Computed values

| Crystal | Symmetry | Case | Theory | Result | observed |
|---|---|---|---|---|---|
| strontium calcium tin telluride Sr<sub>2</sub>CaSnTe<sub>4</sub> | P2/m, No. 10 | (111) surface, top layer Sr<sub>2</sub>CaSnTe<sub>4</sub>, then Sr<sub>2</sub>CaSnTe<sub>4</sub> | r2SCAN+rVV10 | isotropic part of the surface stress tensor (positive for tension) 0.5 N/m | - |
| ZrSeTe | P2/m, No. 10 | - | vdW-DF2 | N(E) within ~0.4 eV of E<sub>F</sub> 0.228 states/eV per atom | - |
| thallium lead osmium oxide TlPb<sub>2</sub>OsO<sub>6</sub> | P2<sub>1</sub>/c, No. 14 | - | DFT (r2SCAN) | ΔH<sub>f</sub> -1.1 eV atom⁻¹ | - |
| Aurivillius-phase strontium bismuth tantalate | Cmc2<sub>1</sub>, No. 36 | - | DFT (r2SCAN) | refractive index for light polarized along the a axis 2.250; refractive index n<sub>b</sub> (E ∥ b) 2.290; index of refraction for c-polarized light 2.288 | SrBi2Ta2O9 (Cmc21): refractive index 2.25 (film, at 1064 nm) |